Task: estimate the r²SCAN result for NaInCr₄S₈ (F-43m).
Answer: conduction-band effective mass 0.30 m0

Q: What does r²SCAN+rVV10 give for K₂CdNpS₄ (P2/m)?
A: The conduction-band effective mass is 7.20 m0.

Q: What does r²SCAN+U give for K₃CeAc₂O₆ (C2/m)?
A: The conduction-band effective mass is 0.48 m0.

Task: estimate the r²SCAN+U result for Sc₂CrSbO₈ (Cmmm).
Answer: conduction-band effective mass 3.20 m0

Task: estimate the mBEEF result for MgLa₂HfO₆ (R3).
Answer: conduction-band effective mass 4.09 m0

Task: estimate the r²SCAN result for CsLaTiO₄ (P2₁/m).
Answer: conduction-band effective mass 1.00 m0

Task: estimate the r²SCAN+rVV10 result for Rb₂SeBr₆ (Fm-3m).
Answer: conduction-band effective mass 0.37 m0

Q: What does r²SCAN give for SrTaO₂N (Pmc2₁)?
A: The conduction-band effective mass is 0.73 m0.

Task: estimate the r²SCAN+rVV10 result for Rb3CeAc2Te6 (C2/m).
Answer: conduction-band effective mass 30.00 m0

Task: estimate the r²SCAN result for RbIrSe₂ (P-3m1).
Answer: conduction-band effective mass 0.38 m0

Q: What does r²SCAN+rVV10 give for C₁₂H₉O₃PSe (R3c)?
A: The conduction-band effective mass is 5.60 m0.

Task: estimate the r²SCAN+rVV10 result for Sc2I3Br (C2/m).
Answer: conduction-band effective mass 2.10 m0